Simulation summary

Within r²SCAN+U+rVV10, Cu2(HCO3)(NO3)3 (P-1) (remark: the magnetic order is undecided) is found to have a maximum local magnetic moment of 0.74 μ_B, a magnetization of 0.00 T and a ferromagnetic stabilization energy relative to the lowest competing magnetic order of -0.8 meV per magnetic atom.
NbRuO5 (Cc) was studied in r²SCAN+rVV10, where its maximum local magnetic moment equals 1.10 μ_B, its magnetization equals 0.00 T and its ferromagnetic stabilization energy relative to the lowest competing magnetic order equals -215 meV per magnetic atom.
WIn4O5 (P2/c) was studied in r2SCAN (remark: the magnetic order is undecided), where its maximum local magnetic moment equals 0.17 μ_B, its magnetization equals 0.02 T, its modulus of the electron spin polarization P(EF) equals 31 % and its ferromagnetic stabilization energy relative to the lowest competing magnetic order equals 0.0 meV per magnetic atom.
Within r2SCAN, Ge2RuO6 (Pbcn) is found to have a maximum local magnetic moment of 1.14 μ_B, a magnetization of 0.00 T and a ferromagnetic stabilization energy relative to the lowest competing magnetic order of -10.4 meV per magnetic atom.
Within r²SCAN+rVV10, AuW7Se16 (Cm) (remark: the magnetic order is undecided) is found to have a maximum local magnetic moment of 0.24 μ_B, a magnetization of 0.01 T, a modulus of the electron spin polarization P(EF) of 9 % and a ferromagnetic stabilization energy relative to the lowest competing magnetic order of 0.0 meV per magnetic atom.
Within r2SCAN, PdRh3Fe8 (P4/mmm) (remark: the magnetic order is undecided) is found to have a maximum local magnetic moment of 3.16 μ_B, a magnetization of 2.06 T, a modulus of the electron spin polarization P(EF) of 63 % and a ferromagnetic stabilization energy relative to the lowest competing magnetic order of 0.0 meV per magnetic atom.
Cu3Ti2Ta2O12 (Pn-3) was studied in r²SCAN+U, where its maximum local magnetic moment equals 0.70 μ_B, its magnetization equals 0.00 T and its ferromagnetic stabilization energy relative to the lowest competing magnetic order equals -4 meV per magnetic atom.
Within r2SCAN, CoZr4N2 (Cmcm) is found to have a maximum local magnetic moment of 0.90 μ_B, a magnetization of 0.00 T, a modulus of the electron spin polarization P(EF) of 0.00 % and a ferromagnetic stabilization energy relative to the lowest competing magnetic order of -5 meV per magnetic atom.
Ir2BaO5 (R-3m) was studied in r2SCAN, where its maximum local magnetic moment equals 0.54 μ_B and its magnetization equals 0.00 T.
Within r2SCAN, Y5Ru2O12 (C2/m) is found to have a maximum local magnetic moment of 1.34 μ_B, a magnetization of 0.00 T and a ferromagnetic stabilization energy relative to the lowest competing magnetic order of -12 meV per magnetic atom.
Within r2SCAN, TiGeRuO6 (Pc) is found to have a maximum local magnetic moment of 1.03 μ_B.
GaNiSbS4 (P2/m) was studied in r²SCAN+rVV10, where its maximum local magnetic moment equals 1.41 μ_B, its magnetization equals 0.00 T and its ferromagnetic stabilization energy relative to the lowest competing magnetic order equals -25 meV per magnetic atom.
Within r2SCAN, antiperovskite SnCo3C (Pm-3m) is found to have a maximum local magnetic moment of 0.97 μ_B, a magnetization of 0.60 T, a modulus of the electron spin polarization P(EF) of 43 % and a ferromagnetic stabilization energy relative to the lowest competing magnetic order of 46 meV per magnetic atom.
Within HSE06, Sm2Te (R-3m) (remark: 4f moments left out) is found to have a maximum local magnetic moment of 0.12 μ_B and a magnetization of 0.02 T.
Ge2VN4 (P6_3/mmc) was studied in r2SCAN (remark: the magnetic order is undecided), where its maximum local magnetic moment equals 0.85 μ_B, its magnetization equals 0.15 T, its modulus of the electron spin polarization P(EF) equals 100 % and its ferromagnetic stabilization energy relative to the lowest competing magnetic order equals 0.0 meV per magnetic atom.
Within HSE06, calcite-type FeBO3 (R-3c) is found to have a maximum local magnetic moment of 4.10 μ_B, a magnetization of 0.00 T and a ferromagnetic stabilization energy relative to the lowest competing magnetic order of -101 meV per magnetic atom. As measured, it has an ordered moment of 4.7 μB (for Fe, 77 K) and a saturation magnetisation of 0.0115 T (300 K).
Be4MoSc (P6_3/mmc) was studied in r2SCAN, where its maximum local magnetic moment equals 0.71 μ_B, its magnetization equals 0.00 T, its modulus of the electron spin polarization P(EF) equals 0.00 % and its ferromagnetic stabilization energy relative to the lowest competing magnetic order equals -19 meV per magnetic atom.
MoNb4Ge5Sb5 (P4/nmm) was studied in r2SCAN (remark: the magnetic order is undecided), where its maximum local magnetic moment equals 0.66 μ_B, its magnetization equals 0.00 T, its modulus of the electron spin polarization P(EF) equals 0.00 % and its ferromagnetic stabilization energy relative to the lowest competing magnetic order equals -3 meV per magnetic atom.
Within r²SCAN+rVV10, In2CoCuSe5 (P1) (remark: the magnetic order is undecided) is found to have a maximum local magnetic moment of 1.14 μ_B, a magnetization of 0.01 T, a modulus of the electron spin polarization P(EF) of 7 % and a ferromagnetic stabilization energy relative to the lowest competing magnetic order of 0.0 meV per magnetic atom.
Within r2SCAN, U3Li3Sb4 (I-43d) (remark: the magnetic order is undecided) is found to have a maximum local magnetic moment of 2.73 μ_B and a magnetization of 0.44 T.
Within r²SCAN+U, Mg2MnAl2V3O2(PO4)4(OH)F (P1) (remark: the magnetic order is undecided) is found to have a maximum local magnetic moment of 3.87 μ_B, a magnetization of 0.12 T and a ferromagnetic stabilization energy relative to the lowest competing magnetic order of -56 meV per magnetic atom.
Within r2SCAN, TiMoPt2 (Pmma) is found to have a maximum local magnetic moment of 0.38 μ_B, a magnetization of 0.00 T, a modulus of the electron spin polarization P(EF) of 0.00 % and a ferromagnetic stabilization energy relative to the lowest competing magnetic order of -17 meV per magnetic atom.
AgLi2O2 (Immm) was studied in r2SCAN, where its maximum local magnetic moment equals 0.41 μ_B, its magnetization equals 0.00 T and its ferromagnetic stabilization energy relative to the lowest competing magnetic order equals -12 meV per magnetic atom.
Al2Os2Fe (I4/mmm) was studied in r2SCAN, where its maximum local magnetic moment equals 3.32 μ_B, its magnetization equals 0.00 T, its modulus of the electron spin polarization P(EF) equals 0.00 % and its ferromagnetic stabilization energy relative to the lowest competing magnetic order equals -14 meV per magnetic atom.
WMg2Se4 (C2/m) was studied in r²SCAN+rVV10, where its maximum local magnetic moment equals 1.21 μ_B, its magnetization equals 0.00 T and its ferromagnetic stabilization energy relative to the lowest competing magnetic order equals -37 meV per magnetic atom.
W15Li13N28 (R-3) was studied in r2SCAN (remark: the magnetic order is undecided), where its maximum local magnetic moment equals 0.16 μ_B, its magnetization equals 0.00 T, its modulus of the electron spin polarization P(EF) equals 0.00 % and its ferromagnetic stabilization energy relative to the lowest competing magnetic order equals -1 meV per magnetic atom.
Within r²SCAN+U, MnMgGe2O6 (P-3m1) (remark: the magnetic order is undecided) is found to have a maximum local magnetic moment of 4.29 μ_B, a magnetization of 0.00 T and a ferromagnetic stabilization energy relative to the lowest competing magnetic order of -1 meV per magnetic atom.
Within r2SCAN, BiRuO4 (Pbcn) is found to have a maximum local magnetic moment of 1.34 μ_B, a magnetization of 0.00 T and a ferromagnetic stabilization energy relative to the lowest competing magnetic order of -165 meV per magnetic atom.
Within r2SCAN, TiCoBiSrO6 (P4mm) is found to have a maximum local magnetic moment of 2.62 μ_B, a magnetization of 0.00 T and a ferromagnetic stabilization energy relative to the lowest competing magnetic order of -299 meV per magnetic atom.
Within r2SCAN, GaZnMn (P4/nmm) is found to have a maximum local magnetic moment of 3.48 μ_B, a magnetization of 0.00 T, a modulus of the electron spin polarization P(EF) of 0.00 % and a ferromagnetic stabilization energy relative to the lowest competing magnetic order of -26.2 meV per magnetic atom.
Within r²SCAN+rVV10, CsBa6Ru2Ir3O18 (C2/m) is found to have a maximum local magnetic moment of 1.31 μ_B and a magnetization of 0.05 T.
Within r2SCAN, Ni3CoMn3Mg (R-3m) is found to have a maximum local magnetic moment of 3.55 μ_B, a magnetization of 1.65 T, a modulus of the electron spin polarization P(EF) of 99 % and a ferromagnetic stabilization energy relative to the lowest competing magnetic order of 113 meV per magnetic atom.